r2SCAN+rVV10 gives Pm-3m BaZrO3 (110)/Fm-3m NiSi2 (110) (remark: an idealized interface; this method failed its lab check) an inverse interfacial capacitance density at fixed ionic positions of 0.9 m²/F and a ΔEOT (frozen ions) of 0.3 angstrom. r2SCAN+rVV10 gives Cm ScAl3N4 (010)/1L-MoSe2 (remark: an idealized interface; this method failed its lab check) an inverse interfacial capacitance density at fixed ionic positions of 4.0 m²/F and a ΔEOT (frozen ions) of 1.4 angstrom.